Computed values

compound  symmetry  theory  result
NbVO5  Ama2  MACE-MPA-0 (machine-learned potential)  unit cell volume (Z = 4) 594.2 Å³
Ag3ReO5  P-3  r2SCAN  cell volume 282.8 Å³; number of formula units Z 2
Mg2PtSb  F-43m  r2SCAN  unit cell volume 307.0 Å³; number of atoms in the cell 16
AcY2Tl3Te6  C2/m  r2SCAN  cell volume 885.7 Å³; number of formula units Z 2; volume per atom 36.90 Å³